Mg2SiO4 in Cmc21 was studied in HSE06+BSE, where its refractive index at 589 nm with excitons equals 1.824. In experiments on Mg2SiO4 (forsterite), the refractive index is 1.67 (at 589 nm, single value for birefringent crystal).

Within HSE06+BSE, orthorhombic BeSiN2 in #33 (pressure: 5 GPa) is found to have a refractive index at 589 nm with excitons of 2.153.